Calculated properties

VWMoPd (P4/nmm, No. 129) by r2SCAN meta-GGA → density of states N(E) averaged over approximately EF ± 0.4 eV 0.683 states/eV per atom, relative energy vs. I4mm ordering 45.78 meV atom⁻¹
YCu3Ga2 (P63/mmc, No. 194), Ge replacing Ga (Ge_Ga), sublattice concentration 1/12 by SG4 → density of states N(E) averaged over approximately EF ± 0.4 eV 0.428 states/eV per atom
MnFe5CoGe (P2/m, No. 10), ordered, space group P2/m, 32% unlike pairs by DFT (PBEsol) → density of states N(E) averaged over approximately EF ± 0.4 eV 0.905 states/eV per atom, spin polarization around the Fermi energy -4.55 %, Voigt–Reuss–Hill shear modulus 85.32 GPa, Hill Young's modulus EH 224.1 GPa, maximum phonon frequency at Γ (simulation cell) 323.2 cm⁻¹, largest single-site spin moment (m_max) 2.422 μ_B
Fe3Pt6MnNi2 (C2/m, No. 12) by optB86b-vdW (remark: not the ground state) → density of states N(E) averaged over approximately EF ± 0.4 eV 1.012 states/eV per atom, spin polarization around the Fermi energy -26.76 %, largest single-site spin moment (m_max) 3.397 μ_B
HfNb2Ti3N6 (P312), on the lattice of HfNb2Mo3N6 by DFT (PBEsol) → density of states N(E) averaged over approximately EF ± 0.4 eV 0.505 states/eV per atom
LaAuAs (P63/mmc, No. 194), Pt replacing Au (Pt_Au), sublattice concentration 1/8 by DFT-LDA → density of states N(E) averaged over approximately EF ± 0.4 eV 0.651 states/eV per atom
Sc2ZrAl5 (I4/mmm, No. 139), neutral Zr self-interstitial (Zr_i), supercell of 32 atoms by DFT-LDA → density of states N(E) averaged over approximately EF ± 0.4 eV 0.575 states/eV per atom
RhSn2 (Pnma), +1.8% shear strain between [001] and [100] by DFT (PBEsol) → density of states N(E) averaged over approximately EF ± 0.4 eV 0.471 states/eV per atom, strain energy Es 0.910 meV atom⁻¹, shear stress 0.809 GPa